* orthorhombic Ba4TiRuO8 (Cmmm, orthorhombic): v2-sregTM (remark: another spin order may be lower) net magnetic moment per f.u. 2.00 μB
* tetragonal LaY5Mg4 (P4/mmm, tetragonal): r2SCAN net moment per formula unit 0.54 μB
* monoclinic Sr2AlIrS5 (P2_1/c, monoclinic): r2SCAN total magnetic moment per formula unit 0.00 μB
* orthorhombic Rb2CrF5 (Pnma, orthorhombic): r2SCAN+U magnetic moment 0.00 μB per formula unit
* Zn3In2Se6 (R3): HSE06 magnetic moment 0.00 μB per formula unit
* trigonal Y3Pd2Pt4In3 (P-3m1, trigonal): PBEsol total spin moment 0.00 μB/formula unit
* tetragonal MnCo4Ga3 (P4/mmm, tetragonal): r2SCAN (remark: doubtful; another spin order may be lower) net magnetic moment 4.80 μB/formula unit
* C15 ZrFe2 (Fd-3m, cubic): PBE net magnetic moment 3.07 μB per formula unit
* orthorhombic La2PuO6 (Immm, orthorhombic): r2SCAN total magnetic moment 2.00 μB per formula unit
* Li2BiNpTe4 (P2/m): r2SCAN+rVV10 magnetic moment 0.00 μB per formula unit
* triclinic KBiNb2O7 (P1, triclinic): HSE06 net moment 0.00 μB/formula unit
* trigonal YScMn2O6 (P-3m1, trigonal): r2SCAN (remark: another spin order may be lower) magnetic moment 8.0 μB/formula unit
* α-dicobalt silicide: PBE magnetic moment 0.39 μB per formula unit
* monoclinic Mn2PdCdSb2 (Pm, monoclinic): PBEsol (remark: doubtful: the cells may differ in a second way, such as a distortion that only some of them made, so their differences needn't come from the stated change) net moment 0.21 μB/formula unit
* tetragonal Ti2Fe2Ru2GaAl (P-4m2, tetragonal): r2SCAN net moment per formula unit 0.00 μB
* tetragonal Ag7AuP8N16 (P-4, tetragonal): r2SCANh total magnetic moment 0.00 μB/formula unit
* cubic YMo3O6 (Ia-3, cubic): r2SCAN+U total spin moment per formula unit 0.00 μB
* tetragonal FeBeSi2 (I-4m2, tetragonal): r2SCAN total spin moment 0.00 μB/formula unit
* Zn3Al2Te6 (C2): r2SCAN total magnetic moment 0.00 μB/formula unit
* Co5CuIn6 (Cmmm): HSE06 (remark: another spin order may be lower) magnetic moment 7.56 μB/formula unit
* rhombohedral Fe6Pd (R-3, rhombohedral): r2SCAN magnetic moment 17.07 μB/formula unit
* Mg2Mn4Se4TeS (Cm): r2SCAN (remark: another spin order may be lower) net moment per formula unit 20.00 μB
* monoclinic P2TeO7 (P2_1, monoclinic): r2SCAN total spin moment 0.00 μB per formula unit
* Cu2MgGeTe3S (Cm): r2SCAN+rVV10 magnetic moment 0.00 μB per formula unit
* trigonal Ta2Re2S7Se (P3m1, trigonal): LDA magnetic moment 0.00 μB/formula unit
* rock-salt lanthanum phosphide: r2SCAN total magnetic moment 0.00 μB per formula unit
* triclinic TiTaWO6 (P1, triclinic): r2SCAN+U magnetic moment 0.00 μB/formula unit
* rhombohedral AmO2F2 (R-3m, rhombohedral): r2SCAN+rVV10 net moment per formula unit 0.00 μB
* orthorhombic FeCoPdNi (Pmmm, orthorhombic): PBEsol (remark: another spin order may be lower) total moment μ_tot 5.51 μB per formula unit
* monoclinic FeOsO4 (P2/c, monoclinic): r2SCAN+U total moment μ_tot 0.00 μB per formula unit
* hexagonal KAgS (P6_3/mmc, hexagonal): r2SCAN+rVV10 magnetic moment 0.00 μB/formula unit
* cubic molybdenum dioxide (MoO2) (Fm-3m, cubic): PBEsol magnetic moment 2.00 μB/formula unit